{"compound": "double perovskite Sr2InTaO6", "system": "strontium-on-indium antisite (Sr_In), growth conditions most conducive to defect formation", "method": "r²SCAN with HSE06 band edges", "remark": "further charges may be stable", "formation energy with Fermi level in mid gap [eV]": 0.13}
{"compound": "KTP-type KSnO(PO4)", "system": "tin-on-potassium antisite (Sn_K), at (0.13, 0.78, 0.26) on Wyckoff site 4a, growth optimized to form this defect", "method": "r²SCAN with HSE06 band edges", "remark": "further charges may be stable", "formation energy with Fermi level in mid gap [eV]": -0.07}